DFT-r2SCAN predicts that Na3Co3Ge2O10 (Cm) (no spin) has a B_0 of 114 GPa.
DFT-r2SCAN predicts that tetragonal Mn2PdH (I-4m2) has an enthalpy of formation of -0.21 eV atom⁻¹.
DFT-r2SCAN predicts that tetragonal Co4BeGaSi2 (P4/mmm) has a theoretical electronic band gap of 0.00 eV.
DFT-r2SCAN predicts that triclinic Ag2PdCl5 (P-1) has a theoretical electronic band gap of 0.33 eV.